crystal & space group & method & remark & net magnetic moment [μB/formula unit] \\
\hline
rhombohedral In$_2$Zn$_3$O$_6$ & R3m, No. 160 & PBE & - & 0.00 \\
cubic PtZrC & F$\bar{4}$3m, No. 216 & r2SCAN & - & 0.00 \\
tetragonal Ti$_2$TlOTe$_2$ & P4/mmm, No. 123 & r2SCAN & - & 0.00 \\
Fe2YBaO5 & Pmma, #51 & HSE06 & - & 0.00 \\
rhombohedral Ru$_3$FeScSi$_3$ & R$\bar{3}$m, No. 166 & r2SCAN & - & 0.00 \\
rhombohedral GaBiO$_3$ & R3c, No. 161 & r2SCAN & - & 0.00 \\
Ti3WIr4 & I4/mmm & r2SCAN & - & 0.00 \\
A-type neodymium sesquioxide & - & PBEsol & other calculations of this phase find no net moment & 6.0 \\
Cu$_{8}$ZnCoTa$_{6}$O$_{24}$ & R-3 & r2SCAN+U & - & 0.00 \\
B2 FeRh & Pm-3m & PBE & - & 4.24 \\
hexagonal Fe$_2$Se$_3$O$_9$ & P6$_3$/m, No. 176 & PBE+U & - & 0.00 \\
BiWO4 & P21/c & r2SCAN+U & - & 1.00 \\
monoclinic Sr$_2$CaB$_2$O$_6$ & C2/c, No. 15 & HSE06 & - & 0.00 \\
trigonal Fe$_4$K$_2$O$_7$ & P$\bar{3}$1m, No. 162 & PBE+U & - & 0.00 \\
orthorhombic Na$_3$O$_3$N & Cmm2, No. 35 & r2SCAN & - & 0.00 \\
tetragonal MnSnSr$_2$O$_6$ & P4/mmm, No. 123 & r2SCAN & not the ground state & 3.09 \\
rhombohedral GaFe & R$\bar{3}$m, No. 166 & r2SCAN & - & 2.35 \\
triclinic LiMoO$_5$P & P$\bar{1}$, No. 2 & r2SCAN+U & - & 0.00 \\
Hf6PdSb & Fm-3m & r2SCAN & - & 0.00 \\
tetragonal W$_2$TiB$_4$ & P4$_2$/mmc, No. 131 & r2SCAN & - & 0.00 \\
rock-salt terbium monoselenide & Fm$\bar{3}$m, No. 225 & TPSS & other calculations of this phase find no net moment & 5.62 \\
RbScO2 & I-42d & r2SCAN & - & 0.00 \\
tetragonal AgYLa & I4mm, No. 107 & r2SCAN & - & 1.27 \\
fct FePt & - & AM05 & not the ground state & 0.00 \\